{"formula": "Hg2C2P3N", "sg": "P21", "xc": "rVV10", "remark": "doubtful: the cell and its end members may not have kept one structure", "mixing energy relative to HgCN2 and HgCP2 in the P21/c structure [meV atom⁻¹]": -92.89}